First-principles data

Compound  Symmetry  Method  Result
Ca8AgPd3  P422  PBEsol  cell volume (12 atoms) 326.4 Å³
In2PAs  P-4m2  r2SCAN  cell volume 108.3 Å³; number of formula units Z 1
YInZn2Si2N6  P1  r2SCAN  cell volume 145.3 Å³; number of formula units Z 1
Cu3Au-type Pt3Sn  -  vdW-DF2  cell volume 74.53 Å³; number of formula units Z 1